| crystal | space group | functional | remark | result |
|---|---|---|---|---|
| LiGaSTe | Cc, no. 9 | hybrid DFT (HSE06) | - | cell volume V 394.0 Å³; number of formula units Z 4 |
| C14 Laves phase CaLi₂ | - | DFT (r2SCAN) | - | cell volume V (12 atoms) 341.4 Å³ |
| Cs₃Pm(PO₄)₂ | P-3m1, no. 164 | DFT (r2SCAN) | - | cell volume V 256.9 Å³; number of formula units Z 1 |
| tantalum vanadium oxide Ta₂V₄O₉ | P3c1, no. 158 | r2SCAN+U | - | cell volume V (30 atoms) 333.9 Å³ |
| MgZnTe2 | Pmn21 | BLYP | - | cell volume V 269.9 Å³; number of atoms in the cell 8 |
| In₂SbAs | I-42d, no. 122 | DFT (PBE) | - | cell volume V (16 atoms) 534.5 Å³ |
| Ge₈Se₇S | P-1, no. 2 | r2SCAN+rVV10 | - | cell volume V 747.5 Å³; number of formula units Z 2 |
| Mn(NH2)2 | Ibam | r2SCAN+rVV10 | - | cell volume V 252.3 Å³; number of formula units Z 4 |
| yttrium zirconium telluride YZrTe₃ | C2/m, no. 12 | r2SCAN+rVV10 | - | cell volume V (20 atoms) 617.6 Å³; volume per atom 30.88 Å³ |
| MgSO₄ | Cmcm, no. 63 | MACE-MPA-0 (machine-learned potential) | - | cell volume V (Z = 4) 294.8 Å³; volume per atom 12.28 Å³ |
| K2CoH5 | P4/mmm | DFT (r2SCAN) | - | cell volume V 112.6 Å³; number of formula units Z 1 |
| lithium iridium selenide LiIrSe₂ | R-3m, no. 166 | DFT (PBEsol) | - | cell volume V (hexagonal axes, 12 atoms) 218.2 Å³ |
| sillenite Bi₁₂SiO₂₀ | - | BEEF-vdW | - | cell volume V 1104 Å³; number of atoms in the cell 66; volume per atom 16.73 Å³ |
| yttrium nickel germanide YNi₂Ge | R-3m, no. 166 | r2SCAN-L | - | cell volume V (hexagonal axes) 198.8 Å³; number of formula units Z 3 |
| ErNiSi3 | Cmmm | DFT (r2SCAN) | - | cell volume V (Z = 4) 318.6 Å³; volume per atom 15.93 Å³ |
| strontium tin carbide SrSnC | P2₁/c, no. 14 | DFT (r2SCAN) | - | cell volume V 1980 Å³; number of atoms in the cell 72; volume per atom 27.50 Å³ |
| Al₄N₃P | P-6m2, no. 187 | r2SCAN+D3(BJ) | - | cell volume V 143.9 Å³; number of atoms in the cell 8 |
| lanthanum yttrium copper oxide LaYCu₂O₄ | P-3m1, no. 164 | mBEEF | - | cell volume V (Z = 1) 134.8 Å³; volume per atom 16.85 Å³ |
| NbI₃Br | C2/m, no. 12 | r2SCAN+rVV10 | - | cell volume V (20 atoms) 685.3 Å³; volume per atom 34.26 Å³ |
| Y₅S₄Br | I4/m, no. 87 | DFT (r2SCAN) | - | cell volume V (20 atoms) 436.6 Å³ |
| TaHfMo2P4 | Amm2 | hybrid DFT (HSE06) | - | cell volume V (16 atoms) 245.6 Å³; volume per atom 15.35 Å³ |
| Sn₃Ge₂Si | P3m1, no. 156 | r2SCAN+rVV10 | - | cell volume V (6 atoms) 167.4 Å³ |
| titanium iron nitride Ti₇FeN₂ | Fm-3m, no. 225 | rMS-RPBEl | not the ground state | cell volume V (40 atoms) 565.3 Å³; volume per atom 14.13 Å³ |
| rock-salt BaS | - | PBE+D3(BJ) | - | cell volume V 259.1 Å³; number of atoms in the cell 8; volume per atom 32.39 Å³ |
| barium thulium nickel oxide BaTm₂NiO₅ | Pnma, no. 62 | DFT (r2SCAN) | - | cell volume V 470.2 Å³; number of formula units Z 4 |
| intermetallic Ti₂CoAl₃ | P4mm, no. 99 | DFT (PBEsol) | - | cell volume V (6 atoms) 86.71 Å³ |
| CaPdRhGeP | C2, no. 5 | DFT (r2SCAN) | - | cell volume V (10 atoms) 171.5 Å³ |
| cobalt gold silicide Co₃AuSi₆ | R-3m, no. 166 | DFT (r2SCAN) | - | cell volume V (hexagonal axes, Z = 3) 402.6 Å³; volume per atom 13.42 Å³ |
| intermetallic Sm₄Pd₁₀In₂₁ | C2/m, no. 12 | DFT (r2SCAN) | - | cell volume V (Z = 2) 1483 Å³ |
| InGa₅P₃Bi₃ | P3m1, no. 156 | optPBE-vdW | - | cell volume V (12 atoms) 337.9 Å³ |
| RaGa2O4 | I-4 | DFT (r2SCAN) | - | cell volume V 243.0 Å³; number of formula units Z 2 |
| strontium manganese phosphide SrMn₂P₂ | P-3m1, no. 164 | HISS | doubtful: it relaxed to a cell whose proportions differ from the given one's by over 8% | cell volume V (5 atoms) 113.5 Å³ |